Calculated properties

Calculations on LaWO4F [C2/m] with DFT (r2SCAN) yield an electron density of states mass of 1.5 m_e, an effective density of conduction states at 300 K of 4.5e+19 per cm³, a distance to the next conduction band of 0.24 eV, a hole mass of 21 m_e, a hole density of states mass of 15 m_e and an effective density of valence states at 300 K of 1.4e+21 per cm³.